## Sr2TiMnO6 (space group P4/mmm)
WC results
remark: not the ground state
magnetic moment: 3.0 μB/formula unit

## Cu1 Fe1 Se2 (space group Fmm2, #42)
r²SCAN results
magnetic moment: 0.00 μB/formula unit

## half-Heusler ZrPdBi
r²SCAN results
magnetic moment: 0.00 μB/formula unit

## Ga1 Hf3 N5 (space group I-4m2, #119)
r²SCAN results
remark: the magnetic order is undecided
magnetic moment: 0.27 μB/formula unit

## Mo2 Nb2 Se5 Te3 (space group P3m1, #156)
rVV10 results
remark: another spin order may be lower
magnetic moment: 1.21 μB/formula unit

## Br2 Cu1 Fe1 I2 (space group P1, #1)
r2SCAN+U+rVV10 results
magnetic moment: 0.00 μB/formula unit

## C4 Fe1 Nb5 Rh10 (space group P4/m, #83)
GGA-PBE results
remark: another spin order may be lower
magnetic moment: 3.38 μB/formula unit

## Ir1 Rh4 Sc1 (space group C2/m, #12)
GGA-PBEsol results
magnetic moment: 0.00 μB/formula unit